Computed values

Calculations on Pt<sub>2</sub>Ni<sub>5</sub>Fe<sub>2</sub> (C2/m) with r2SCAN yield a magnetic moment of 1.2 μB/atom. With LAK, we obtain for a neutral Ga-on-Mg antisite in Mg3Y3PdGa2 (P31m) (27-atom cell, from the pure elements) (remark: doubtful: it includes the strain energy of another functional's geometry) an E<sub>form</sub> of -0.8 eV. With WC, we obtain for stannite copper cadmium germanium selenide (I-42m) a theoretical bandgap of 0.0 eV. Experimentally, it has a band gap of 1.2 eV (α, stannite type). With r2SCAN+rVV10 with HSE06 band edges, we obtain for a Tm (0001) (P6<sub>3</sub>/mmc)/MgF<sub>2</sub> (100) (P4<sub>2</sub>/mnm) stack (remark: this method failed a lab check: a barrier's change between two metals on one substrate; 4f levels left out) an n-type Schottky barrier of 2.02 eV and a p-type Schottky barrier of 7.61 eV.